Calculated properties

sodium gallium chromium oxide (Na2GaCrO4) [P2/m, No. 10]; r2SCAN+U; energy above hull 10 meV/atom; density 4.71 g/cm³
rubidium copper mercury chloride (RbCuHgCl4) [P2_1/m, No. 11]; r2SCAN+rVV10; energy above hull 40 meV/atom; cohesive energy 2.77 eV/atom; density 4.64 g/cm³; formation energy with spin-orbit coupling -1.204 eV/atom
sodium lithium holmium chloride (Na2LiHoCl6) [R3, No. 146]; r2SCAN+rVV10 (remark: 4f levels left out); energy above hull 12 meV/atom; density 3.01 g/cm³
C11H13NO3 [P2_1, No. 4]; r2SCAN+rVV10; energy above hull 257 meV/atom; cohesive energy 4.78 eV/atom; density 1.34 g/cm³